First-principles data

formula & symmetry & system & observed & method & remark & result \\
\hline
GaAlSb2 & I-42d & electrons & - & r²SCAN with spin–orbit coupling & The undoped crystal's own electrons and holes change the coefficient by 10 μV/K or more up to 10¹⁸ per cm³ at 900 K, and the second set's often at heavier doping and lower temperature too. Those values hang on the gap, and on giving electrons and holes the same relaxation time. r2SCAN usually makes a gap too narrow. HSE06 gives these bands a gap of 1.23 eV & Seebeck coefficient α for a doping density of 1e+18/cm³ at 600 K -585 uV/K; Seebeck coefficient α for a doping density of 1e+19/cm³ at 600 K -389 uV/K; Seebeck coefficient α for a doping density of 1e+20/cm³ at 600 K -212 uV/K; Seebeck coefficient α for a doping density of 1e+21/cm³ at 600 K -87 uV/K \\
monoclinic CrAgBr₄ & P2/m, monoclinic & - & - & HSE06 & - & largest absolute integrated magnetization in any Cr atomic sphere 2.95 μB \\
tetragonal CdO & I4/m, tetragonal & - & CdO (Fm-3m): optical gap = 2.5 eV & r²SCAN+rVV10 & - & calculated electronic band gap 0.54 eV \\
monoclinic CuP₂VS₆ & P2/c, monoclinic & - & - & r²SCAN+D3(BJ) & not the ground state & ρ 3.239 g cm⁻³; average nearest-neighbour interatomic distance 2.104 Å; lattice parameter a 6.629 Å; b lattice parameter 10.21 Å; lattice parameter c 5.857 Å; ∠(a, c) of the conventional cell 107.5 deg \\
Sc4AgAl3 & Pmmm & (001) surface, ending in ScAg over ScAl & - & r2SCAN & - & work function Φ 3.75 eV \\
monoclinic Sn₂ZnLa₂ & C2/m, monoclinic & - & - & r2SCAN & - & plasma energy 1.54 eV; √⟨v_F²⟩ 3.78 ×10⁵ m/s; ρ·λ 82.3 ×10⁻¹⁶ Ω m²; minimum plasma frequency 1.34 eV; max. plasma freq. 1.67 eV; ρ × λ (best axis) 71.6 ×10⁻¹⁶ Ω m² \\
SrPd2SbAs & P4/nmm & - & - & HSE06 & - & calculated electronic band gap 0.00 eV \\
ZrTiTa4Mo6 & C2/m & at 5 GPa & - & r2SCAN & - & minimum optical phonon frequency ω_min at the Γ point (imaginary modes negative) 109.2 cm-1 \\
Ca2AuCuP2 & P-6m2 & - & - & PBEsol & - & minimum optical phonon frequency ω_min at the Γ point (imaginary modes negative) 67.82 cm-1 \\
Au2SnSb & P4/mmm & -1.6% uniaxial strain along [110] & - & revTPSS & - & volume per atom 22.4 Å³ per atom \\
rhombohedral Ga₄HgP₄Se & R3m, rhombohedral & mobile holes (h⁺) & - & HSE06 with spin–orbit coupling & - & Seebeck coefficient α for a doping density of 1e+18/cm³ at 300 K 435 uV/K; Seebeck coefficient α for a doping density of 1e+19/cm³ at 300 K 240 uV/K; Seebeck coefficient α for a doping density of 1e+20/cm³ at 300 K 75 uV/K; Seebeck coefficient α for a doping density of 1e+21/cm³ at 300 K 33 uV/K \\
triclinic V₅La₄Si₄O₂₂ & P1̄, triclinic & - & - & r²SCAN+U & - & electron effective mass 1.80 m_0 \\